{"formula": "TaWS4", "sg": "Pmm2", "xc": "r2SCAN with spin-orbit coupling", "mean spin splitting at the Fermi level in r2SCAN [meV]": 188}
{"formula": "NaGaO2", "sg": "Pna21", "xc": "a calculation of effective masses (r2SCAN on HSE06's structure, without spin-orbit coupling)", "hole mass in the lightest direction [mₑ]": 2.77, "hole mass in the heaviest direction [mₑ]": 10.93, "holes' distance to the next band at their edge [eV]": 0.04, "electrons' least distance to the next band, among the states near their edge [eV]": 3.40, "holes' least distance to the next band, among the states near their edge [eV]": 0.00}
{"formula": "zincblende AlAs", "case": "+1% uniaxial strain along [001]", "xc": "PBE0", "calculated band gap [eV]": 2.76, "experimental value": "unstrained AlAs (cubic, F-43m): band gap 2.16 eV (indirect)"}
{"formula": "LiAsF6", "sg": "R-3", "case": "gap: G0W0", "xc": "the Bethe-Salpeter equation (on r2SCAN's bands)", "binding energy of the lowest singlet exciton by the Bethe-Salpeter equation [eV]": 3.581, "height of the first bright exciton above the lowest singlet [meV]": 1019, "total oscillator strength of the first bright exciton [per nm³]": 1.16, "best-polarised oscillator strength of the first bright exciton [per nm³]": 3.5, "height of the lowest singlet exciton above the lowest triplet [meV]": 445.2}